Simulation summary

DFT (r2SCAN) run on Al1 Co6 Ti5 [Immm, No. 71] finished: fractional change in magnetic moment per fractional change in volume = 1.91, bulk modulus −V(∂P/∂V) = 166 GPa
r²SCAN+rVV10 run on Mo1 Nb1 Se4 [P-6m2, No. 187] finished: fractional change in magnetic moment per fractional change in volume = 0.90, bulk modulus −V(∂P/∂V) = 38.0 GPa
DFT (r2SCAN) run on Co2 Pd1 [I4/mmm, No. 139] finished: fractional change in magnetic moment per fractional change in volume = 0.34, bulk modulus −V(∂P/∂V) = 188 GPa
DFT (r2SCAN) run on Dy1 Fe4 Ge2 [P42/mnm, No. 136] (remark: 4f moments left out) finished: fractional change in magnetic moment per fractional change in volume = 0.70, bulk modulus −V(∂P/∂V) = 123 GPa